Computed values

r2SCAN+rVV10 gives RbBi2 [Fd-3m] a unit cell volume of 872.2 Å³ and a number of formula units Z of 8.
PBE predicts that Nb2Fe3Ge [P63/mmc] has a unit cell volume of 164.6 Å³ and a number of atoms in the cell of 12.
PBE predicts that BaNiCrF7 [Imma] has a volume of the unit cell of 613.6 Å³ and a number of formula units Z of 4.
WC predicts that antifluorite rubidium selenide [Fm-3m] has a unit cell volume (Z = 4) of 502.9 Å³.
r2SCAN gives SrAl3Ge2 [P2/m] a unit-cell volume of 1596 Å³, a number of formula units Z of 12 and a volume per atom of 22.17 Å³.
BEEF-vdW gives In2Ge2Ga2Te3Se3 [Amm2] a conventional cell volume of 663.5 Å³ and a number of formula units Z of 2.
r2SCAN predicts that MgZn2SSe2 [P3m1] has a unit cell volume of 136.2 Å³ and a number of formula units Z of 1.
GFN1-xTB (tight binding) predicts that SiGe [P3m1] has a volume of the conventional unit cell of 138.3 Å³ and a number of formula units Z of 3.
r2SCAN+D3(BJ) predicts that Ti3Si4C7 [R3m] has a unit-cell volume (hexagonal axes, Z = 3) of 477.4 Å³ and a volume per atom of 11.37 Å³.
vdW-DF3-opt2 gives CaSnTe2 [P4/mmm] a unit cell volume (Z = 1) of 127.4 Å³.
PBEsol gives ZnSnCl6 [R-3] a volume of the unit cell (hexagonal axes, 24 atoms) of 544.0 Å³.
r2SCAN predicts that Mg2Pt2Ga [C2/m] has a cell volume (Z = 2) of 173.2 Å³.
PBEsol gives Cu2SiTe3 [Cc] a unit cell volume of 610.6 Å³ and a number of formula units Z of 4.
PBEsol gives W2MoO9 [Cmmm] a unit cell volume of 361.5 Å³ and a number of atoms in the cell of 24.
r2SCAN+rVV10 predicts that InSi2Sb [Cc] has a cell volume V of 4397 Å³, a number of formula units Z of 40 and a volume per atom of 27.48 Å³.
WC predicts that LiICl2 [P63/mmc] has a volume of the unit cell (Z = 2) of 214.9 Å³.